Computed values

We ran HSE06 hybrid DFT on Zn replacing Al (Zn<sub>Al</sub>) in a-Al–O (40 at.% Al and 60 at.% O) (mean across sites) (remark: this method missed its lab check; a learned potential made the glass; only 2 of 6 sites gave a value) and found that its vertical defect level above E<sub>v</sub>, charge state -1 to 0 is 0.06 eV and its unrelaxed charge transition level, energy below E<sub>CBM</sub>, -1 → 0 in the -1 geometry is 5.35 eV. When tetragonal CaY<sub>5</sub>Ag<sub>4</sub> intermetallic (space group P4/mmm) is calculated with r2SCAN meta-GGA, the K<sub>0</sub> is 54 GPa. When TiFeCo2Ir2Al2 (space group P-4m2) is calculated with r2SCAN meta-GGA, the elastic shear modulus is 105 GPa, the Young's modulus is 270 GPa, the Poisson's ratio (μ) is 0.29, the volumetric mass density is 10.5 g cm⁻³, the modulus of hydrostatic compression is 211 GPa and the universal anisotropic index is 0.61. When a-In<sub>0.7</sub>Mg<sub>0.2</sub>Sn<sub>0.1</sub>O<sub>1.45</sub> is calculated with r2SCAN+rVV10 (remark: a learned potential made the glass), the harmonic heat capacity at 500 K is 0.461 J/(g K) and the harmonic heat capacity at 600 K is 0.474 J/(g K). When orthorhombic beryllium manganese bromide (Be<sub>2</sub>MnBr<sub>6</sub>) (space group Ibam) is calculated with r2SCAN+U+rVV10, the net spin moment is 0.0 Bohr magnetons per atom. We ran r2SCAN meta-GGA on cubic nickel aluminum germanide (Ni<sub>3</sub>Al<sub>3</sub>Ge<sub>4</sub>) (space group Im-3m) and found that its enthalpy of formation is -0.2 eV per atom. When orthorhombic titanium niobium boride (TiNb<sub>3</sub>B<sub>4</sub>) (space group Pmm2) is calculated with GGA-PBEsol, the mean atomic volume is 11 Å3/atom. We ran r2SCAN+rVV10 with HSE06 band edges on Sn replacing In (Sn<sub>In</sub>) in cubic indium aluminum phosphide (In<sub>7</sub>AlP<sub>8</sub>) (space group F-43m) (under growth conditions most conducive to the defect, on the 4a site at (0, 0, 0)) and found that its defect formation energy E^f for a mid-gap Fermi level is -0.06 eV.